cuprostibite (Cu₂Sb)
functional: r2SCAN with spin–orbit coupling
remark: The undoped crystal's own electrons and holes change the coefficient by 10 μV/K or more up to 10²¹ per cm³ at 300 K, up to 10²¹ at 600 K and up to 10²¹ at 900 K, and the second set's often at heavier doping and lower temperature too. Those values hang on the overlap, and on giving electrons and holes the same relaxation time. r2SCAN can close a real gap
undoped Seebeck coefficient (300 K): 2 μV/K
undoped Seebeck coefficient (600 K): 3 μV/K
undoped Seebeck coefficient (900 K): 5 μV/K

Bi4Te5S (Cm)
functional: HSE06 with spin–orbit coupling
undoped Seebeck coefficient (third, 300 K): 92 μV/K
undoped Seebeck coefficient (third, 600 K): 207 μV/K
undoped Seebeck coefficient (third, 900 K): 201 μV/K

Tb₂MgGe₂ (P4/mbm, #127)
functional: HSE06
undoped Seebeck coefficient (300 K): 2 μV/K
undoped Seebeck coefficient (600 K): 4 μV/K
undoped Seebeck coefficient (900 K): 5 μV/K

ZnWN2 (P63/mmc)
functional: HSE06 with spin–orbit coupling
undoped Seebeck coefficient (600 K): -160 μV/K
undoped Seebeck coefficient (900 K): -121 μV/K

AgCd₂AlO₄ (I4̄2m, #121)
functional: HSE06 with spin–orbit coupling
undoped Seebeck coefficient (a, 900 K): -507 μV/K
undoped Seebeck coefficient (c, 900 K): -744 μV/K

CdAsP (I2₁2₁2₁, #24)
functional: HSE06 with spin–orbit coupling
undoped Seebeck coefficient (600 K): -375 μV/K
undoped Seebeck coefficient (900 K): -276 μV/K

Cu4Al (P213)
functional: r2SCAN with spin–orbit coupling
remark: The undoped crystal's own electrons and holes change the coefficient by 10 μV/K or more up to 10²¹ per cm³ at 300 K, up to 10²¹ at 600 K and up to 10²¹ at 900 K, and the second set's often at heavier doping and lower temperature too. Those values hang on the overlap, and on giving electrons and holes the same relaxation time. r2SCAN can close a real gap. HSE06 gives these bands no gap
undoped Seebeck coefficient (300 K): 4 μV/K
undoped Seebeck coefficient (600 K): 4 μV/K
undoped Seebeck coefficient (900 K): 3 μV/K

CdTe
functional: HSE06 with spin–orbit coupling
undoped Seebeck coefficient (900 K): -464 μV/K

Tl₂PdSe₂ (Pbam, #55)
functional: r2SCAN with spin–orbit coupling
remark: The undoped crystal's own electrons and holes change the coefficient by 10 μV/K or more up to 10²⁰ per cm³ at 300 K, up to 10²⁰ at 600 K and up to 10²¹ at 900 K, and the second set's often at heavier doping and lower temperature too. Those values, of which some even have their sign reversed, hang on the overlap, and on giving electrons and holes the same relaxation time. r2SCAN can close a real gap. HSE06 gives these bands a gap of 0.11 eV
undoped Seebeck coefficient (300 K): -46 μV/K
undoped Seebeck coefficient (600 K): -61 μV/K
undoped Seebeck coefficient (900 K): -50 μV/K

Sb4Se3S3 (Pmc21)
functional: r2SCAN with spin–orbit coupling
remark: The undoped crystal's own electrons and holes change the coefficient by 10 μV/K or more up to 10¹⁸ per cm³ at 900 K, and the second set's often at heavier doping and lower temperature too. Those values hang on the gap, and on giving electrons and holes the same relaxation time. r2SCAN usually makes a gap too narrow. HSE06 gives these bands a gap of 1.40 eV
undoped Seebeck coefficient (a, 600 K): -741 μV/K
undoped Seebeck coefficient (a, 900 K): -500 μV/K
undoped Seebeck coefficient (b, 600 K): 5 μV/K
undoped Seebeck coefficient (b, 900 K): -24 μV/K
undoped Seebeck coefficient (c, 600 K): 116 μV/K
undoped Seebeck coefficient (c, 900 K): 59 μV/K

KSe₃ (C2, #5)
functional: HSE06 with spin–orbit coupling
undoped Seebeck coefficient (600 K): -184 μV/K
undoped Seebeck coefficient (900 K): -125 μV/K

SrCuBi (P6₃/mmc, #194)
functional: r2SCAN with spin–orbit coupling
remark: The undoped crystal's own electrons and holes change the coefficient by 10 μV/K or more up to 10¹⁹ per cm³ at 300 K, up to 10²⁰ at 600 K and up to 10²⁰ at 900 K, and the second set's often at heavier doping and lower temperature too. Those values, of which some even have their sign reversed, hang on the overlap, and on giving electrons and holes the same relaxation time. r2SCAN can close a real gap
undoped Seebeck coefficient (300 K): -29 μV/K
undoped Seebeck coefficient (600 K): -23 μV/K
undoped Seebeck coefficient (900 K): -21 μV/K

HfZrTiPd₄As₄ (Pm, #6)
functional: r2SCAN with spin–orbit coupling
remark: The undoped crystal's own electrons and holes change the coefficient by 10 μV/K or more up to 10²⁰ per cm³ at 300 K, up to 10²¹ at 600 K and up to 10²¹ at 900 K, and the second set's often at heavier doping and lower temperature too. Those values hang on the overlap, and on giving electrons and holes the same relaxation time. r2SCAN can close a real gap. HSE06 gives these bands no gap
undoped Seebeck coefficient (third, 300 K): -18 μV/K
undoped Seebeck coefficient (third, 600 K): -25 μV/K
undoped Seebeck coefficient (third, 900 K): -27 μV/K

Y₂Ti₂O₅Se₂ (I4/mmm, #139)
functional: r2SCAN with spin–orbit coupling
remark: The undoped crystal's own electrons and holes change the coefficient by 10 μV/K or more up to 10¹⁹ per cm³ at 600 K and up to 10²⁰ at 900 K, and the second set's often at heavier doping and lower temperature too. Those values, of which some even have their sign reversed, hang on the gap, and on giving electrons and holes the same relaxation time. r2SCAN usually makes a gap too narrow. HSE06 gives these bands a gap of 1.13 eV
undoped Seebeck coefficient (300 K): 90 μV/K
undoped Seebeck coefficient (600 K): -35 μV/K
undoped Seebeck coefficient (900 K): -73 μV/K

YScN₂ (P4/mmm, #123)
functional: HSE06 with spin–orbit coupling
undoped Seebeck coefficient (600 K): -305 μV/K
undoped Seebeck coefficient (900 K): -208 μV/K

AgAuTeSe3 (P21/m)
functional: r2SCAN with spin–orbit coupling
remark: The undoped crystal's own electrons and holes change the coefficient by 10 μV/K or more up to 10¹⁹ per cm³ at 300 K, up to 10²⁰ at 600 K and up to 10²⁰ at 900 K, and the second set's often at heavier doping and lower temperature too. Those values hang on the overlap, and on giving electrons and holes the same relaxation time. r2SCAN can close a real gap. HSE06 gives these bands a gap of 0.28 eV
undoped Seebeck coefficient (300 K): 16 μV/K
undoped Seebeck coefficient (600 K): 12 μV/K
undoped Seebeck coefficient (900 K): 5 μV/K

Pd3Bi2Se2 (C2/m)
functional: HSE06 with spin–orbit coupling
undoped Seebeck coefficient (best conducting, 300 K): -4 μV/K
undoped Seebeck coefficient (best conducting, 600 K): -8 μV/K
undoped Seebeck coefficient (best conducting, 900 K): -11 μV/K
undoped Seebeck coefficient (second, 300 K): -7 μV/K
undoped Seebeck coefficient (second, 600 K): -11 μV/K
undoped Seebeck coefficient (second, 900 K): -15 μV/K

Ag2ZnGeS4 (Pmn21)
functional: r2SCAN with spin–orbit coupling
remark: The undoped crystal's own electrons and holes change the coefficient by 10 μV/K or more up to 10¹⁸ per cm³ at 900 K, and the second set's often at heavier doping and lower temperature too. Those values hang on the gap, and on giving electrons and holes the same relaxation time. r2SCAN usually makes a gap too narrow. HSE06 gives these bands a gap of 1.89 eV
undoped Seebeck coefficient (900 K): -480 μV/K

Sr₄As₂O (I4/mmm, #139)
functional: r2SCAN with spin–orbit coupling
undoped Seebeck coefficient (900 K): -472 μV/K

beta-SnS (Cmcm)
functional: r2SCAN with spin–orbit coupling
remark: The undoped crystal's own electrons and holes change the coefficient by 10 μV/K or more up to 10¹⁸ per cm³ at 600 K and up to 10¹⁹ at 900 K, and the second set's often at heavier doping and lower temperature too. Those values hang on the gap, and on giving electrons and holes the same relaxation time. r2SCAN usually makes a gap too narrow. HSE06 gives these bands a gap of 0.55 eV
undoped Seebeck coefficient (300 K): 191 μV/K
undoped Seebeck coefficient (600 K): 99 μV/K
undoped Seebeck coefficient (900 K): 60 μV/K

Ag₂In₂SiSe₆ (Cc, #9)
functional: HSE06 with spin–orbit coupling
undoped Seebeck coefficient (best conducting, 900 K): -675 μV/K
undoped Seebeck coefficient (second, 900 K): -686 μV/K
undoped Seebeck coefficient (third, 900 K): -576 μV/K

AuInS (P2₁/c, #14)
functional: HSE06 with spin–orbit coupling
undoped Seebeck coefficient (best conducting, 900 K): 279 μV/K
undoped Seebeck coefficient (second, 900 K): -701 μV/K
undoped Seebeck coefficient (third, 900 K): 67 μV/K

Nb2Rh2GaSb (I-42d)
functional: HSE06 with spin–orbit coupling
undoped Seebeck coefficient (a, 600 K): -178 μV/K
undoped Seebeck coefficient (a, 900 K): -184 μV/K
undoped Seebeck coefficient (c, 600 K): -537 μV/K
undoped Seebeck coefficient (c, 900 K): -390 μV/K

BaSr₃Bi₄O₁₂ (P1, #1)
functional: r2SCAN with spin–orbit coupling
remark: The undoped crystal's own electrons and holes change the coefficient by 10 μV/K or more up to 10¹⁸ per cm³ at 600 K and up to 10¹⁹ at 900 K, and the second set's often at heavier doping and lower temperature too. Those values, of which some even have their sign reversed, hang on the gap, and on giving electrons and holes the same relaxation time. r2SCAN usually makes a gap too narrow. HSE06 gives these bands a gap of 0.96 eV
undoped Seebeck coefficient (third, 300 K): -800 μV/K
undoped Seebeck coefficient (third, 600 K): -330 μV/K
undoped Seebeck coefficient (third, 900 K): -209 μV/K

SrAgTeF (P4/nmm, #129)
functional: r2SCAN with spin–orbit coupling
undoped Seebeck coefficient (900 K): -446 μV/K

CuHg₂GaS₄ (I4̄, #82)
functional: HSE06 with spin–orbit coupling
undoped Seebeck coefficient (a, 600 K): -594 μV/K
undoped Seebeck coefficient (a, 900 K): -379 μV/K
undoped Seebeck coefficient (c, 600 K): -562 μV/K
undoped Seebeck coefficient (c, 900 K): -357 μV/K

In3GeO6 (Cmc21)
functional: HSE06 with spin–orbit coupling
undoped Seebeck coefficient (300 K): -1 μV/K
undoped Seebeck coefficient (600 K): -2 μV/K
undoped Seebeck coefficient (900 K): -3 μV/K

Ag3SiP7 (P21/m)
functional: r2SCAN with spin–orbit coupling
remark: The undoped crystal's own electrons and holes change the coefficient by 10 μV/K or more up to 10¹⁸ per cm³ at 600 K and up to 10¹⁹ at 900 K, and the second set's often at heavier doping and lower temperature too. Those values hang on the gap, and on giving electrons and holes the same relaxation time. r2SCAN usually makes a gap too narrow. HSE06 gives these bands a gap of 0.96 eV
undoped Seebeck coefficient (third, 300 K): -165 μV/K
undoped Seebeck coefficient (third, 600 K): -100 μV/K
undoped Seebeck coefficient (third, 900 K): -77 μV/K

AuGe₂S₂ (C2/m, #12)
functional: HSE06 with spin–orbit coupling
undoped Seebeck coefficient (best conducting, 300 K): 16 μV/K
undoped Seebeck coefficient (best conducting, 600 K): 21 μV/K
undoped Seebeck coefficient (best conducting, 900 K): 22 μV/K
undoped Seebeck coefficient (second, 300 K): 13 μV/K
undoped Seebeck coefficient (second, 600 K): 21 μV/K
undoped Seebeck coefficient (second, 900 K): 21 μV/K

CaTiS₃ (Pnma, #62)
functional: HSE06 with spin–orbit coupling
undoped Seebeck coefficient (600 K): -57 μV/K
undoped Seebeck coefficient (900 K): -96 μV/K

SrGaAlTe₄ (P4/nbm, #125)
functional: r2SCAN with spin–orbit coupling
remark: The undoped crystal's own electrons and holes change the coefficient by 10 μV/K or more up to 10¹⁸ per cm³ at 900 K, and the second set's often at heavier doping and lower temperature too. Those values hang on the gap, and on giving electrons and holes the same relaxation time. r2SCAN usually makes a gap too narrow. HSE06 gives these bands a gap of 1.33 eV
undoped Seebeck coefficient (600 K): -436 μV/K
undoped Seebeck coefficient (900 K): -327 μV/K

ZrRu₃C (Pm3̄m, #221)
functional: HSE06 with spin–orbit coupling
undoped Seebeck coefficient (300 K): 0 μV/K
undoped Seebeck coefficient (600 K): 0 μV/K
undoped Seebeck coefficient (900 K): 1 μV/K